{"compound": "trigonal Pt7Pd2(0001) surface", "space_group": "P-31m", "system": "6.8 Å film", "method": "PBEsol+DMFT", "electronic heat capacity coefficient γ [mJ/(mol K²)]": 61.047}